When ordered ZnSnAsP0.5Sb0.5 (space group P1, No. 1) is calculated with r²SCAN, the formation energy referenced to the C2 phases of Zn2Sn2As3Sb and Zn2Sn2P3Sb is -3.868 meV per atom.